Task: estimate the r2SCAN0, of the electrons alone, at long wavelengths result for Ca2GeO4 (Cmc21).
Answer: birefringence 0.067 and refractive index 1.847

Q: What does r2SCAN+rVV10 give for Sc4GaTe (Pnma)?
A: The shear modulus is 44 GPa and the Young's modulus is 110 GPa.

Task: estimate the r2SCAN+rVV10 result for C9H22ClNO6 (P-1).
Answer: formation energy -0.47 eV/atom

Task: estimate the HSE06 result for electrons as charge carriers in ErBi2O4Cl (P4/mmm).
Answer: Seebeck coefficient at 900 K (doping 1e+18 per cm³) -479 μV/K, Seebeck coefficient at 900 K (doping 1e+19 per cm³) -284 μV/K and Seebeck coefficient at 900 K (doping 1e+20 per cm³) -116 μV/K

Q: What does r2SCAN+rVV10 give for KCrSe2 (R-3m)?
A: The bulk modulus is 52 GPa.

Q: What does PBEsol give for Sr4TeSI2 (P2/m) (remark: without LO-TO splitting)?
A: The highest zone-center phonon frequency is 219 cm-1.

Task: estimate the BEEF-vdW result for AlInWO6 (P312) (-2% biaxial strain parallel to (10-10)).
Answer: energy relative to the unstrained cell 11.14 meV/atom and mean in-plane stress, positive in tension -8.064 GPa

Q: What does r2SCAN with hybrid band edges give for amorphous Si0.7Tm0.3O1.85 on GaN (remark: a learned potential made the glass; 4f levels left out)?
A: The hole barrier is 1.577 eV.

Task: estimate the r2SCAN result for Co3GeSe5 (P2/m).
Answer: largest atomic moment 1.09 μB, magnetisation 0.09 T, size of the spin polarisation at Fermi level 83 % and lead of parallel spins over the best other order 11 meV per magnetic atom

Task: estimate the PBEsol+D3 result for ordered CdS0.8Se0.2 (R3m).
Answer: formation energy -0.67 eV/atom

Task: estimate the r2SCAN+rVV10 result for the Fm-3m NbN(100)/R-3m Bi2GeTe4(0001) interface.
Answer: shortest distance across 3.07 Å

Task: estimate the DD-r2SCANH with spin-orbit coupling result for cubic perovskite strontium tin oxide.
Answer: calculated band gap 4.49 eV
In experiments on SrSnO3 (Pnma), the band gap is 4.0 eV (approximate value).